First-principles data

According to SevenNet-0 (machine-learned potential), V2CO (P-6m2, no. 187) has a unit-cell volume (4 atoms) of 43.30 Å³ and a volume per atom of 10.82 Å³.

At the DFT-PBE level, LaTiO2N (Pnma) shows a unit cell volume (Z = 4) of 247.8 Å³.

At the PET-MAD-S 1.6 (machine-learned potential) level, ZrTi2N (C2/m, no. 12) shows a conventional cell volume (8 atoms) of 121.0 Å³.

According to DFT-PBE, CoAl (P2_13, no. 198) has a cell volume of 96.81 Å³, a number of atoms in the cell of 8 and a volume per atom of 12.10 Å³.

According to DFT-r2SCAN, MoNi6Pd (P4/mmm, no. 123) has a volume of the conventional unit cell (Z = 1) of 92.96 Å³.

According to r²SCAN+U, Rb4CuSi2O7 (P-1) has a unit cell volume of 259.1 Å³ and a number of formula units Z of 1.

According to SevenNet-l3i5 (machine-learned potential), MgPt2Zn3 (Cmmm, no. 65) has a volume of the unit cell of 199.3 Å³, a number of formula units Z of 2 and a volume per atom of 16.61 Å³.

At the DFT-PBEsol level, hexagonal La2O2S (P-3m1, no. 164) shows a volume of the conventional unit cell (Z = 1) of 96.25 Å³ and a volume per atom of 19.25 Å³.

At the DFT-PBEsol level, double perovskite Ba2CaOsO6 (remark: not the ground state) shows a conventional cell volume (40 atoms) of 576.3 Å³ and a volume per atom of 14.41 Å³.

According to SevenNet-0 (machine-learned potential), RuFeNi4 (Pmmm, no. 47) has a unit cell volume of 69.50 Å³ and a number of atoms in the cell of 6.

At the r²SCAN+D4 level, LiTi2N3 (P-3m1, no. 164) shows a unit cell volume (Z = 1) of 57.06 Å³.

At the MACE-MPA-0 (machine-learned potential) level, Ca3SiO (Pm-3m) shows a unit cell volume of 108.3 Å³, a number of formula units Z of 1 and a volume per atom of 21.66 Å³.

At the DFT-r2SCAN level, Co8B3C (P422) (remark: doubtful) shows a conventional cell volume (Z = 1) of 102.6 Å³ and a volume per atom of 8.546 Å³.

According to DFT-PBEsol, TaPt (Pmma, no. 51) has a unit cell volume of 63.77 Å³ and a number of formula units Z of 2.

At the DFT-PBEsol level, Cd3S2Te (P3m1, no. 156) shows a conventional cell volume (6 atoms) of 165.8 Å³.

At the DFT-HSE06 level, SrAuF5 (P-1, no. 2) shows a unit cell volume of 131.4 Å³ and a number of formula units Z of 1.